Calculated properties

crystal  symmetry  system  functional  remark  result
HfNbO4  No. 119  -  PBEsol+DMFT  -  Sommerfeld constant 36.996 mJ/(mol K²)
Lu2RuO5  C2/m  -  PET-OMat, harmonic, on a structure that the potential relaxed and DFT didn't  -  MLIP ratio of the top to the bottom of the first phonon gap (1 if gapless) 1.1; zero-point energy from a machine-learned potential 61.8 meV/atom; vibrational entropy at 298 K by a learned potential 164.0 J/(mol K)
YNi$_2$GeAs  Fmm2, no. 42  -  PBEsol+DMFT  -  Sommerfeld constant 5.695 mJ/(mol K²)
MgCoSi  Pnma, no. 62  -  r²SCAN  -  convex hull distance ΔE$_{hull}$ 11 meV/atom; cohesive energy (E$_{coh}$) 4.01 eV per atom; electronic density of states at the Fermi level N(E$_F$) 0.53 per eV per atom; Sommerfeld parameter γ from the bare DOS at E$_F$ 3.75 mJ/(mol K²); crystal density 4.50 g/cm^3
Sr$_3$MgAs$_6$O$_{18}$I$_2$  P3, no. 143  -  r2SCAN+rVV10, harmonic  -  edge wavenumber ratio ν$_{high}$/ν$_{low}$ for the first gap in the r2SCAN lattice vibration spectrum (1 in the absence of a gap) 1; zero-point energy (r2SCAN) 75.0 meV/atom; harmonic vibrational entropy at 298 K from r2SCAN 558 J/(mol K)
HgPt$_3$O$_6$  Cmmm, no. 65  -  r2SCAN, quasi-harmonic to first order, at constant pressure, with the electrons' part, if any  -  C$_P$ (r²SCAN, T = 300 K) 188 J/(mol K)
VMnGa  P6$_3$/mmc, no. 194  -  r²SCAN  -  convex hull distance ΔE$_{hull}$ 18 meV/atom; cohesive energy (E$_{coh}$) 3.87 eV per atom; electronic density of states at the Fermi level N(E$_F$) 0.57 per eV per atom; Sommerfeld parameter γ from the bare DOS at E$_F$ 4.02 mJ/(mol K²); crystal density 6.83 g/cm^3
Na2AlNiO4  P2/m  at 2 GPa  PBEsol+DMFT  not the ground state  Sommerfeld constant 43.440 mJ/(mol K²)